formula	space group	functional	relative energy of the ZrBeSi-type form [meV per atom]
ThRhSb	F-43m	r²SCAN	133
MgPdTe	F-43m	r²SCAN	281